First-principles data

At the r2SCAN+U level, BaCr3(BO3)4 [R32] shows a net magnetization of 0.46 T and an electron spin polarisation at εF of 100 %.
At the DFT (r2SCAN) level, Zr4CuN2 [Cmcm, No. 63] shows an average volume of zirconium atoms by Bader partitioning of 14.8 Å³, an average volume of copper atoms by Bader partitioning of 22.1 Å³ and an average volume of nitrogen atoms by Bader partitioning of 12.9 Å³.
According to DFT (r2SCAN), Zr2CoB6 [Pbam, No. 55] has a Vzz(Co) of 2.76 ×10²¹ V/m², an EFG asymmetry parameter η at the Co site of 0.30, a magnitude of CQ(Co) of 28.0 MHz and a highest nuclear quadrupole resonance frequency of cobalt of 5.95 MHz.
According to r2SCAN+rVV10, C4H8AgNO3S2 [P21/c] has an electron effective mass at 3° from the normal to the bc plane of 2.3 m_e, an effective mass mn* for electrons 3° away from the c axis of 3.2 m_e and an effective mass of electrons along the crystallographic b axis of 4.5 m_e.
According to r2SCAN+rVV10, K3Tl4I8 [C2/m, No. 12] has a density of states at the Fermi level with spin-orbit coupling of 0.16 per eV per atom.
At the r2SCAN+rVV10 level, Li2Ba2Se3 [R-3m, No. 166] shows a calculated density of 4.36 g cm⁻³, an energy relative to the most stable decomposition products of 33 meV atom⁻¹ and a cohesive energy of the solid of 4.20 eV atom⁻¹.
At the revTPSS level, Ba2B6O9(OH)4 [P2_1, No. 4] shows a lattice parameter a of 6.851 Å, a b-axis lattice constant of 8.749 Å, a unit cell dimension c of 8.523 Å and a lattice parameter β of 100.89 °.
At the PBEsol+SOC level, Ti5Co4Al [P4/mmm] shows a largest single-site spin moment (m_max) of 0.556 μB and a magnitude of the largest atomic orbital magnetic moment of 0.019 μB.
At the DFT (r2SCAN) level, epsilon-niobium(III) nitride shows a Vzz(Nb) of 1.75 ×10²¹ V/m², an EFG asymmetry parameter η at the Nb site of 0.00, a magnitude of CQ(Nb) of 13.6 MHz and a highest nuclear quadrupole resonance frequency of niobium of 2.26 MHz.
At the hybrid DFT (HSE06) level, Li4HfS4 [C2/m, No. 12] shows a theoretical electronic band gap of 2.3 eV.
At the DFT-PBEsol level, Sc3Cu2Cd [P4/mmm, No. 123] (remark: without LO-TO splitting) shows an ω_max(Γ) of 235 cm^-1.
At the r2SCAN+rVV10 level, HgCd2S3 [Cmc2_1, No. 36] (temperature: 300 K) shows a third-order force as a percentage of the second-order force for classical thermal displacements of 25, a percentage contribution of four-phonon processes to the scattering of heat-carrying phonons of 33 and a 100 × κC/(κP + κC) of 10.